Simulation summary

Ni5PdSi3 (Amm2); LDA (remark: doubtful: it includes the strain energy of another functional's geometry); energy of mixing from Pd2Si and Ni2Si in the P-62m structure 49.77 meV/atom